Computed values

triclinic MgSb2F12 (No. 2) by r2SCAN+rVV10 → ΔE_hull 0.0 meV/atom, cohesive energy Ec 3.99 eV per atom, theoretical density 4.32 g/cm^3, formation energy E_f calculated with spin–orbit coupling (SOC) -2.785 eV per atom
CeAc2CoO6 (P21/c) by r2SCAN+U → average volume of cerium atoms by Bader partitioning 14.9 Å³, average volume of cobalt atoms by Bader partitioning 9.5 Å³, average volume of actinium atoms by Bader partitioning 21.4 Å³, average volume of oxygen atoms by Bader partitioning 13.9 Å³